Computed values

PBEsol gives phosphorus replacing sulfur (P(S)) (3-fold site) in H2NaO4S2 [C2, no. 5] (1 of 8 replaced) a net spin moment of the cell of 1 μB and a largest spin moment on one atom of 0.246 μB. HSE06 gives tellurium replacing antimony (Te(Sb)) in Ca2RaSb2 [P-3m1, no. 164] (1 of 12 replaced) (remark: doubtful) a net spin moment of the cell of 0.500 μB and a largest spin moment on one atom of 0.010 μB. r2SCAN+rVV10 gives tantalum replacing titanium (Ta(Ti)) in Ca4N4Ti [P-1, no. 2] (1 of 4 replaced) (remark: doubtful) a net spin moment of the cell of 0.333 μB and a largest spin moment on one atom of 0.018 μB. PBEsol gives a neutral boron interstitial (B(i)) in AlCo7 [Fm-3m, no. 225] (simulation box of 32 atoms) (remark: doubtful) a net spin moment of the cell of 35.46 μB. HSE06 gives the neutral zirconium self-interstitial (Zr(i)) in vacancy-ordered double perovskite caesium zirconium chloride (simulation box of 36 atoms) a net spin moment of the cell of 2 μB and a largest spin moment on one atom of 1.106 μB. HSEsol gives germanium replacing antimony (Ge(Sb)) in BeNaSb [P6_3/mmc, no. 194] (1 of 8 replaced) (remark: doubtful) a net spin moment of the cell of 0.000 μB and a largest spin moment on one atom of 0.000 μB. TM predicts that gold replacing germanium (Au(Ge)) in α-PbO2-type germanium(IV) oxide (1 of 16 replaced) has a net spin moment of the cell of 1 μB and a largest spin moment on one atom of 0.402 μB. BLYP+U gives silicon replacing phosphorus (Si(P)) in ε-oxovanadium(V) phosphate [Cc, no. 9] (1 of 4 replaced) a net spin moment of the cell of 0.998 μB and a largest spin moment on one atom of 0.099 μB. PBE0 predicts that In substituting for Ge (6-fold site) in SrGe2O5 [C2/c] (1 in 8) has a net spin moment of the cell of 1 μB. HSE06 gives bismuth replacing tellurium (Bi(Te)) (site 2 of 4) in CdSe3Te4Zn6 [Cm, no. 8] (1 of 12 replaced) (remark: doubtful) a net spin moment of the cell of 0.000 μB and a largest spin moment on one atom of 0.000 μB. MGGAC predicts that chlorine replacing oxygen (Cl(O)) in IrO6Sr4 [R-3c, no. 167] (8.33% Cl doping) has a net spin moment of the cell of 1 μB and a largest spin moment on one atom of 0.639 μB. WC predicts that mercury replacing gold (Hg(Au)) in AuCsTe2Zn [Cmme, no. 67] (12.5% Hg doping) has a net spin moment of the cell of 0.900 μB and a largest spin moment on one atom of 0.210 μB. vdW-DF2 gives ruthenium replacing iron (Ru(Fe)) (site 1 of 3) in FeGa [R-3m, no. 166] (1 of 13 replaced) (remark: doubtful) a net spin moment of the cell of 22.95 μB. r2SCAN+rVV10 predicts that gold replacing nickel (Au(Ni)) in dinickel orthosilicate spinel (1 of 16 replaced) has a net spin moment of the cell of 31 μB and a largest spin moment on one atom of 1.685 μB. PBEsol gives bismuth replacing tin (Bi(Sn)) in Ag2FeS4Sn [Fmm2, no. 42] (1 of 4 replaced) (remark: doubtful) a net spin moment of the cell of 0.202 μB and a largest spin moment on one atom of 3.034 μB. LDA gives a neutral missing gallium atom (V(Ga)) (site 1 of 2) in Ga2HgS2Se2 [P1, no. 1] (simulation box of 35 atoms) a net spin moment of the cell of 1 μB and a largest spin moment on one atom of 0.474 μB.